compound  space group  theory  result
TiNiSi-type MnCoGe  -  r2SCAN meta-GGA  unit cell volume (12 atoms) 155.6 Å³
Cu2CdSiS4  I-42m, #121  r2SCAN meta-GGA  cell volume (Z = 2) 305.3 Å³
B1 cadmium(II) oxide  -  r2SCAN meta-GGA  unit cell volume 104.2 Å³; number of atoms in the cell 8
SrCu2O4  Ibam, #72  r2SCAN+U  unit cell volume 385.0 Å³; number of formula units Z 4